| crystal | space group | functional | result |
|---|---|---|---|
| W$_3$Mo | P4/mmm | PBEsol+SOC | ω$_p$ (E ∥ a) 7.2 eV; c-axis plasma frequency 7.2 eV |
| TiP-type HfAs | - | PBEsol+SOC | Drude plasma energy 2.5 eV; rms electron speed at E$_F$ 0.44 ×10⁶ m/s; logarithmic average phonon frequency ω$_{log}$ 13 meV; coupling-weighted RMS phonon energy 17 meV; λ⟨(ħω)²⟩ 56 meV²; median phonon energy weighted by α²F(ω)/ω 13 meV |